DFT results

Formula, Symmetry, Functional, Result
CdLa2O2S2, P42/nmc, r²SCAN, unit cell volume 290.6 Å³; number of formula units Z 2
CuBiSe2, R3m, GGA-PBE, conventional cell volume (hexagonal axes) 334.0 Å³; number of atoms in the cell 12; volume per atom 27.83 Å³